inverse perovskite Ba₃PbO by GGA-PBEsol → unit cell volume 160.8 Å³, number of atoms in the cell 5
YAg₂ScO₄ (No. 166) by r2SCAN meta-GGA → unit cell volume (hexagonal axes, 24 atoms) 345.4 Å³
Co₆Zn₂CdSi₃ (No. 65) by HSE06 hybrid DFT → unit cell volume (Z = 2) 272.5 Å³
BaSmCo₂O₅ (No. 47) by r2SCAN meta-GGA → unit cell volume (Z = 1) 115.8 Å³
orthorhombic nickel arsenate by r2SCAN meta-GGA → unit cell volume (52 atoms) 542.4 Å³, volume per atom 10.43 Å³
YTiNbIr₂ (No. 119) by MS-B86bl → unit cell volume 197.3 Å³, number of atoms in the cell 10
Ba₃LaCu₈P₁₅ (No. 15) by r2SCAN meta-GGA → unit cell volume (108 atoms) 1946 Å³
La₄GeAs₂Te (No. 10) by r²SCAN+rVV10 → unit cell volume 246.2 Å³, number of formula units Z 1
Ca₃MnO₄ (No. 12) by MACE-MPA-0+D3(BJ) (machine-learned potential) → unit cell volume 210.0 Å³, number of formula units Z 2
Mg₂Pb₃Se₃TeS (No. 44) by GGA-PBEsol → unit cell volume (20 atoms) 520.1 Å³
TaCrN₂ (No. 123) by r2SCAN meta-GGA → unit cell volume (Z = 1) 40.25 Å³
Sr₇Mn₄O₁₂ (No. 14) by r²SCAN+U → unit cell volume 672.5 Å³, number of formula units Z 2
cubic aluminum nitride (No. 216) by mBEEF → unit cell volume (8 atoms) 82.64 Å³, volume per atom 10.33 Å³
Sc₂O₂Se (No. 164) by AM05 → unit cell volume (5 atoms) 70.49 Å³, volume per atom 14.10 Å³
MgCdSn (F-43m) by r²SCANh → unit cell volume 309.7 Å³, number of formula units Z 4
Sn₂SeTe (No. 166) by r2SCAN meta-GGA → unit cell volume (hexagonal axes) 354.5 Å³, number of formula units Z 3, volume per atom 29.54 Å³
CuO (P63mc) by DFT-LDA → unit cell volume 43.08 Å³, number of atoms in the cell 4, volume per atom 10.77 Å³
Ga3AlO6 (Cm) by GFN1-xTB (tight binding) → unit cell volume 222.2 Å³, number of formula units Z 2
Ga(SeO₄)F (No. 62) by HSE06 hybrid DFT → unit cell volume 358.7 Å³, number of formula units Z 4
Al4SnSb2Se (I-42m) by MACE-MPA-0 (machine-learned potential) → unit cell volume 458.7 Å³, number of formula units Z 2
InTe (Fm-3m) by GGA-PBE → unit cell volume 248.6 Å³, number of atoms in the cell 8
CaPd₆Pt₆ (No. 71) by r2SCAN meta-GGA → unit cell volume (Z = 2) 432.1 Å³
TiV₃In₂Si₂ (No. 156) by GGA-PBEsol → unit cell volume (8 atoms) 133.9 Å³, volume per atom 16.74 Å³
K₂PbSnGeSe₄ (No. 8) by r2SCAN meta-GGA → unit cell volume 534.9 Å³, number of atoms in the cell 18, volume per atom 29.72 Å³
GaAlP₂ (No. 115) by GFN1-xTB (tight binding) → unit cell volume (4 atoms) 87.69 Å³, volume per atom 21.92 Å³
LuNi5 (P6/mmm) by r2SCAN meta-GGA → unit cell volume 77.49 Å³, number of atoms in the cell 6, volume per atom 12.91 Å³
L12 trinickel silicide by PET-OMat-S (machine-learned potential) → unit cell volume 42.87 Å³, number of atoms in the cell 4, volume per atom 10.72 Å³
CsCu₂Br₃ (No. 63) by r2SCAN meta-GGA → unit cell volume (Z = 4) 725.6 Å³
YScAl₄ (No. 216) by GGA-PBEsol → unit cell volume 451.9 Å³, number of atoms in the cell 24
HfZr₅Co₆ (No. 71) by r2SCAN meta-GGA → unit cell volume (Z = 2) 394.1 Å³
SrIn₂AsP (No. 164) by GGA-PBE → unit cell volume (Z = 2) 281.3 Å³, volume per atom 28.13 Å³
La₂Cr₂O₃S₂ (No. 139) by PET-OMat-S (machine-learned potential) (remark: not the ground state) → unit cell volume (Z = 2) 307.6 Å³